Calculated properties

We ran r²SCAN on Ag3O2 (Immm, No. 71) and found that its formation energy is -0.10 eV/atom.

We ran r²SCAN+rVV10 on SiO(OH)F (P212121) and found that its formation energy is -2.53 eV/atom.